r²SCAN+rVV10 gives Zr2Pt2Se7Te (P3m1) a volume of the conventional unit cell (12 atoms) of 288.9 Å³ and a volume per atom of 24.08 Å³.
rev-vdW-DF2 predicts that rhombohedral Sb4SSe3Te2 (#160) has a volume of the conventional unit cell (hexagonal axes) of 849.8 Å³ and a number of formula units Z of 3.
r²SCAN+rVV10 predicts that rhombohedral RaPb2As2 (#166) has a volume of the conventional unit cell (hexagonal axes, 15 atoms) of 489.9 Å³.
HSE06 predicts that Cd3S2Te (Fdd2) has a volume of the conventional unit cell (Z = 16) of 2729 Å³.
r²SCAN+rVV10 gives cubic K2Sn2O3 a volume of the conventional unit cell (Z = 4) of 567.0 Å³ and a volume per atom of 20.25 Å³.
r²SCAN+rVV10 gives tetragonal BaAgP (#129) a volume of the conventional unit cell of 150.9 Å³ and a number of atoms in the cell of 6.
r2SCAN predicts that orthorhombic Mo2W3C5 (#38) has a volume of the conventional unit cell (20 atoms) of 207.8 Å³ and a volume per atom of 10.39 Å³.
r²SCAN+SOC gives trigonal Nb2CuCS2 (#156) a volume of the conventional unit cell (6 atoms) of 88.11 Å³.
r2SCAN gives orthorhombic NaPd2PtGeSi (#44) a volume of the conventional unit cell of 407.8 Å³ and a number of formula units Z of 4.
r²SCAN+rVV10 predicts that trigonal GeSb3AsTe4 (#156) has a volume of the conventional unit cell (9 atoms) of 263.8 Å³.
r2SCAN predicts that monoclinic K5AgPb3I12 (#6) has a volume of the conventional unit cell (21 atoms) of 1028 Å³.
r²SCAN+U gives Ba2NpTiO6 (Fm-3m) a volume of the conventional unit cell of 595.6 Å³, a number of formula units Z of 4 and a volume per atom of 14.89 Å³.
r²SCAN+rVV10 predicts that 2H-SnS2 (P-3m1) has a volume of the conventional unit cell (3 atoms) of 69.21 Å³.
PBEsol gives triclinic SrCaPd2CuGe3 (#1) a volume of the conventional unit cell (Z = 2) of 314.2 Å³.
HSE06+D3 gives Bi7O5F11 (C2) a volume of the conventional unit cell of 668.4 Å³, a number of atoms in the cell of 46 and a volume per atom of 14.53 Å³.
r²SCAN+rVV10 predicts that cubic NCl (#216) has a volume of the conventional unit cell (8 atoms) of 134.4 Å³.
r2SCAN predicts that tetragonal Li2La4Pd3Pt3 (#139) has a volume of the conventional unit cell (24 atoms) of 507.5 Å³.
r2SCAN gives NaFeCoAs2 (Pmmn) a volume of the conventional unit cell of 187.8 Å³, a number of atoms in the cell of 10 and a volume per atom of 18.78 Å³.
PBEsol predicts that orthorhombic CaZnPH (#36) has a volume of the conventional unit cell (16 atoms) of 258.4 Å³ and a volume per atom of 16.15 Å³.
r2SCAN gives tetragonal Sc2Ag3 (#139) a volume of the conventional unit cell of 191.4 Å³, a number of atoms in the cell of 10 and a volume per atom of 19.14 Å³.
PET-OMat-S (machine-learned potential) predicts that SiGe (P3m1) has a volume of the conventional unit cell (8 atoms) of 175.8 Å³.
r2SCAN gives orthorhombic K2Li4AsSb (#25) a volume of the conventional unit cell of 203.6 Å³ and a number of formula units Z of 1.
PBEsol gives monoclinic PbSnMgTe3 (#5) a volume of the conventional unit cell (Z = 2) of 364.0 Å³.
SevenNet-0 (machine-learned potential) predicts that monoclinic YMn3Ga9 (#12) has a volume of the conventional unit cell (26 atoms) of 415.0 Å³.